When CrVO4-type AlPO4 is calculated with DFT (r2SCAN), the cell volume is 231.8 Å³, the number of formula units Z is 4 and the volume per atom is 9.660 Å³.
We ran DFT-LDA on K2ZnCdSTe2 (Cm) and found that its cell volume is 413.4 Å³, its number of formula units Z is 2 and its volume per atom is 29.53 Å³.
We ran rev-vdW-DF2 on ThSbTe (P4/nmm) and found that its cell volume (Z = 2) is 178.5 Å³.
When antifluorite K2Se is calculated with r2SCAN+D4, the cell volume (Z = 4) is 449.4 Å³.
When Ba5SrTiO8 (Immm) is calculated with SevenNet-l3i5+D3(BJ) (machine-learned potential), the cell volume (30 atoms) is 598.0 Å³ and the volume per atom is 19.93 Å³.
We ran DFT-LDA on BaC2 (C2/c) and found that its cell volume (Z = 4) is 264.0 Å³ and its volume per atom is 22.00 Å³.
When SrHfPd2 (P4/mmm) is calculated with hybrid DFT (HSE06), the cell volume (Z = 1) is 87.99 Å³.
When Sn4GePb3 (Pmm2) is calculated with PET-OMat-S (machine-learned potential), the cell volume (Z = 1) is 300.0 Å³ and the volume per atom is 37.50 Å³.
When Hf2CN (R-3m) is calculated with DFT (r2SCAN), the cell volume (hexagonal axes, Z = 3) is 144.7 Å³ and the volume per atom is 12.06 Å³.
When TaRu4Al3 (P4/mmm) is calculated with LAK, the cell volume (8 atoms) is 114.3 Å³.
When Rb2BrCl (P4/mmm) is calculated with DFT (PBEsol), the cell volume is 150.9 Å³, the number of formula units Z is 1 and the volume per atom is 37.72 Å³.
When defect chalcopyrite ZnGa2Se4 is calculated with DFT-LDA, the cell volume is 320.9 Å³, the number of formula units Z is 2 and the volume per atom is 22.92 Å³.
When InGaBi2 (P3m1) is calculated with hybrid DFT (HSE06), the cell volume is 140.9 Å³ and the number of formula units Z is 1.
When Dy2FeCo3 (R-3m) is calculated with DFT (r2SCAN), the cell volume (hexagonal axes) is 278.6 Å³, the number of formula units Z is 3 and the volume per atom is 15.48 Å³.
We ran DFT (r2SCAN) on La3O2N (Fddd) and found that its cell volume (Z = 16) is 1683 Å³ and its volume per atom is 17.53 Å³.
When MgMn3AuSn (R3m) is calculated with N12 (remark: not the ground state; doubtful), the cell volume (hexagonal axes, Z = 3) is 263.6 Å³.